DFT results

Within DFT (r2SCAN), orthorhombic LiY2Ti2O5S2 in Immm is found to have a degree of spin polarization of the current of 61 %.
triclinic Cu2CrTi3(PO4)6 in P1 was studied in r2SCAN+U, where its degree of spin polarization of the current equals 100 %.
Within DFT (r2SCAN), orthorhombic francium lithium americium oxide (FrLiAmO3) in Cmcm is found to have a degree of spin polarization of the current of 100 %.
Within DFT (r2SCAN), PbYb2AlF9 in P-1 is found to have a degree of spin polarization of the current of 82 %.
Within DFT (r2SCAN), Na4Np3TiS8 in R-3m is found to have a degree of spin polarization of the current of 100 %.